Computed values

Within r2SCAN meta-GGA, Ni1 Ru1 Zr4 (I422, #97) is found to have an optical absorption per unit volume of a small spherical particle in water between 400 and 700 nm of 13 μm²/μm³ and an optical absorption per unit volume of a small spherical particle in water between 700 and 1350 nm of 4.2 μm²/μm³.

Ge3 La2 Pd4 Sb1 (P-4m2, #115) was studied in r2SCAN meta-GGA, where its optical absorption per unit volume of a small spherical particle in water between 400 and 700 nm equals 23 μm²/μm³ and its optical absorption per unit volume of a small spherical particle in water between 700 and 1350 nm equals 7.2 μm²/μm³.

Within r2SCAN meta-GGA, Pt8 Sb1 Y2 (Amm2, #38) is found to have an optical absorption per unit volume of a small spherical particle in water between 400 and 700 nm of 17 μm²/μm³ and an optical absorption per unit volume of a small spherical particle in water between 700 and 1350 nm of 4.0 μm²/μm³.

Eu1 Np1 O4 (R-3m, #166) was studied in r2SCAN+U, where its optical absorption per unit volume of a small spherical particle in water between 400 and 700 nm equals 5.9 μm²/μm³ and its optical absorption per unit volume of a small spherical particle in water between 700 and 1350 nm equals 1.0 μm²/μm³.

Within r2SCAN meta-GGA, Nb4NiB (P4/mcc) is found to have an optical absorption per unit volume of a small spherical particle in water between 400 and 700 nm of 12 μm²/μm³ and an optical absorption per unit volume of a small spherical particle in water between 700 and 1350 nm of 3.4 μm²/μm³.

La2 Pd3 Rh1 Sn4 (P-4m2, #115) was studied in r2SCAN meta-GGA, where its optical absorption per unit volume of a small spherical particle in water between 400 and 700 nm equals 23 μm²/μm³ and its optical absorption per unit volume of a small spherical particle in water between 700 and 1350 nm equals 6.9 μm²/μm³.

Within r2SCAN meta-GGA, Ga2 Mg1 Zn4 (P-1, #2) is found to have an optical absorption per unit volume of a small spherical particle in water between 400 and 700 nm of 6.2 μm²/μm³ and an optical absorption per unit volume of a small spherical particle in water between 700 and 1350 nm of 2.1 μm²/μm³.

ZrPdP (Pnma) was studied in r2SCAN meta-GGA, where its optical absorption per unit volume of a small spherical particle in water between 400 and 700 nm equals 12 μm²/μm³ and its optical absorption per unit volume of a small spherical particle in water between 700 and 1350 nm equals 5.1 μm²/μm³.

Ag1 Au1 Zn3 (Pnma, #62) was studied in r2SCAN meta-GGA, where its optical absorption per unit volume of a small spherical particle in water between 400 and 700 nm equals 13 μm²/μm³ and its optical absorption per unit volume of a small spherical particle in water between 700 and 1350 nm equals 2.1 μm²/μm³.

Au5 Cu6 Sb1 (Immm, #71) was studied in r2SCAN meta-GGA, where its optical absorption per unit volume of a small spherical particle in water between 400 and 700 nm equals 22 μm²/μm³ and its optical absorption per unit volume of a small spherical particle in water between 700 and 1350 nm equals 2.5 μm²/μm³.

Within r2SCAN meta-GGA, Mg4 Ni1 Pt2 (R-3m, #166) is found to have an optical absorption per unit volume of a small spherical particle in water between 400 and 700 nm of 21 μm²/μm³ and an optical absorption per unit volume of a small spherical particle in water between 700 and 1350 nm of 4.2 μm²/μm³.

Within r2SCAN meta-GGA, Au1 Ba4 Pt3 (Pmm2, #25) is found to have an optical absorption per unit volume of a small spherical particle in water between 400 and 700 nm of 14 μm²/μm³ and an optical absorption per unit volume of a small spherical particle in water between 700 and 1350 nm of 5.0 μm²/μm³.

Within r2SCAN meta-GGA, Sr2Zn4In3Sn (P-4m2) is found to have an optical absorption per unit volume of a small spherical particle in water between 400 and 700 nm of 14 μm²/μm³ and an optical absorption per unit volume of a small spherical particle in water between 700 and 1350 nm of 6.8 μm²/μm³.

Within r2SCAN+rVV10, In1 S2 Y4 (Cmcm, #63) is found to have an optical absorption per unit volume of a small spherical particle in water between 400 and 700 nm of 22 μm²/μm³ and an optical absorption per unit volume of a small spherical particle in water between 700 and 1350 nm of 8.4 μm²/μm³.

Hf1 In1 Ir1 Rh1 (I-4m2, #119) was studied in r2SCAN meta-GGA, where its optical absorption per unit volume of a small spherical particle in water between 400 and 700 nm equals 14 μm²/μm³ and its optical absorption per unit volume of a small spherical particle in water between 700 and 1350 nm equals 3.5 μm²/μm³.

In1 La3 Te2 (Immm, #71) was studied in r2SCAN+rVV10, where its optical absorption per unit volume of a small spherical particle in water between 400 and 700 nm equals 20 μm²/μm³ and its optical absorption per unit volume of a small spherical particle in water between 700 and 1350 nm equals 9.4 μm²/μm³.